First-principles data

formula, symmetry, case, method, remark, result
CoPt2Ni9, P4/mmm, -, TM, -, D(E) averaged from about 0.4 eV below to about 0.4 eV above EF 1.285 states/eV per atom; spin polarisation near the Fermi level -63.80 %; maximum local spin moment 1.889 Bohr magnetons
Sc2IrCo, I41/amd, -, PBEsol, -, D(E) averaged from about 0.4 eV below to about 0.4 eV above EF 0.416 states/eV per atom; spin polarisation near the Fermi level 12.08 %; maximum local spin moment 0.371 Bohr magnetons; configurational energy relative to the ordered P4/mmm structure containing 67% unlike pairs 0.526 meV/atom
Sb3Te2, R-3m, -, r2SCAN+D4, -, D(E) averaged from about 0.4 eV below to about 0.4 eV above EF 0.481 states/eV per atom
Pt3In2, P63/mmc, "point defect Tl_In (site 2 of 3), 1/16 substitution", PBEsol, doubtful, D(E) averaged from about 0.4 eV below to about 0.4 eV above EF 0.215 states/eV per atom
ZrTa2Ir9, P4/mmm, "neutral Ta vacancy, 24-atom cell", AM05, -, D(E) averaged from about 0.4 eV below to about 0.4 eV above EF 0.760 states/eV per atom
spinel MgTi2O4, -, (111)-plane biaxial strain: -1.2%, SOGGA, -, D(E) averaged from about 0.4 eV below to about 0.4 eV above EF 0.557 states/eV per atom; total energy per atom referenced to zero strain 2.762 meV/atom; average in-plane stress (tensile positive) -3.290 GPa
YMn2Ge2, I4/mmm, "neutral Ge vacancy, 25-atom cell", PBEsol, -, D(E) averaged from about 0.4 eV below to about 0.4 eV above EF 0.713 states/eV per atom; spin polarisation near the Fermi level -18.17 %; net spin magnetic moment per cell 21.55 Bohr magnetons; maximum local spin moment 2.461 Bohr magnetons
Hf3Ta4NbC8, P2/m, -, BEEF-vdW, -, D(E) averaged from about 0.4 eV below to about 0.4 eV above EF 0.279 states/eV per atom
CuZrF6, R-3, -, PBEsol, "doubtful: the average over energy may be far from the value at the Fermi level itself, and can even change the other way", D(E) averaged from about 0.4 eV below to about 0.4 eV above EF 0.325 states/eV per atom
Hf2Ni3Cu4, C2/m, "point defect Mn_Hf, 1/8 substitution", HSE06, -, D(E) averaged from about 0.4 eV below to about 0.4 eV above EF 0.344 states/eV per atom; spin polarisation near the Fermi level 3.28 %; net spin magnetic moment per cell 4.261 Bohr magnetons; maximum local spin moment 4.377 Bohr magnetons
MgNbFeCo, P4/nmm, "SL with (m, n) = (1, 1)", r2SCAN, -, D(E) averaged from about 0.4 eV below to about 0.4 eV above EF 0.318 states/eV per atom; polycrystalline shear modulus in the Voigt-Reuss-Hill approximation 102.4 GPa; polycrystalline Young's modulus (Hill) 258.0 GPa; Poisson's ratio (Voigt–Reuss–Hill average) 0.260; polycrystalline longitudinal sound velocity 6.617 km/s; aggregate shear-wave velocity VS 3.767 km/s
Ir3NiSi2, P-4m2, "neutral Ir-on-Si antisite, 24-atom cell", r2SCAN+rVV10, -, D(E) averaged from about 0.4 eV below to about 0.4 eV above EF 0.600 states/eV per atom